With r2SCAN meta-GGA, we obtain for sodium incorporated on the zinc sublattice in chalcopyrite ZnSiP2 (No. 122) (1 in 8) a cell spin magnetic moment of 1 Bohr magnetons and a maximum local spin moment of 0.119 Bohr magnetons.
Calculations on indium incorporated on the zinc sublattice (site 2 of 2) in MgCdZnSe3 (No. 156) (1 in 6) with DFT-LDA (remark: doubtful) yield a cell spin magnetic moment of 0.013 Bohr magnetons and a maximum local spin moment of 0.002 Bohr magnetons.
Calculations on platinum incorporated on the vanadium sublattice in Ca3V2O8 (No. 12) (1 in 8) with r2SCAN meta-GGA yield a cell spin magnetic moment of 3 Bohr magnetons and a maximum local spin moment of 0.974 Bohr magnetons.
With r2SCAN meta-GGA, we obtain for iron incorporated on the titanium sublattice in SrTiSi2O7 (No. 63) (1 in 4) a cell spin magnetic moment of 4 Bohr magnetons and a maximum local spin moment of 3.000 Bohr magnetons.
With TASK, we obtain for platinum incorporated on the iron sublattice in rhombohedral BiFeO3 (1 in 8) a cell spin magnetic moment of 4 Bohr magnetons and a maximum local spin moment of 4.130 Bohr magnetons.
With DFT (PBEsol), we obtain for gold incorporated on the magnesium sublattice in MgBi2O6 (No. 136) (1 in 4) (remark: doubtful) a cell spin magnetic moment of 0.408 Bohr magnetons and a maximum local spin moment of 0.144 Bohr magnetons.
Calculations on a neutral niobium vacancy defect in Li5NbO5 (No. 15) (44-atom cell) with DFT (PBEsol) yield a cell spin magnetic moment of 3 Bohr magnetons and a maximum local spin moment of 0.564 Bohr magnetons.
Calculations on the neutral bismuth self-interstitial in Na2LaBiTe4 (No. 10) (32-atom cell) with DFT-LDA (remark: doubtful: the moment doesn't fit the electron count, so bands are partly filled on this k-mesh) yield a cell spin magnetic moment of 0.524 Bohr magnetons and a maximum local spin moment of 0.088 Bohr magnetons.